Q: What does PET-OMat-S (machine-learned potential) give for Se2TeZn3 [No. 164]?
A: The conventional cell volume is 125.9 Å³ and the number of formula units Z is 1.

Q: What does r2SCAN give for O4Sc2Zn [No. 160]?
A: The volume of the conventional unit cell (hexagonal axes) is 256.6 Å³ and the number of atoms in the cell is 21.

Task: estimate the LDA result for AgAu2CuIn2 [No. 5].
Answer: cell volume V 208.7 Å³ and number of formula units Z 2

Task: estimate the OFR2 result for Ag2Pt5Zr [No. 139].
Answer: cell volume V 256.1 Å³, number of formula units Z 2 and volume per atom 16.01 Å³

Q: What does r2SCAN give for CdF6KLa [No. 174]?
A: The cell volume is 126.6 Å³ and the number of atoms in the cell is 9.

Task: estimate the r2SCAN result for Au2Zr [No. 139].
Answer: volume of the unit cell 112.6 Å³, number of atoms in the cell 6 and volume per atom 18.76 Å³

Q: What does r2SCAN give for ZrWN2 [P-6]?
A: The unit cell volume is 140.6 Å³ and the number of formula units Z is 3.

Task: estimate the mBEEF result for CHfNNb [No. 109].
Answer: volume of the unit cell 180.8 Å³, number of atoms in the cell 16 and volume per atom 11.30 Å³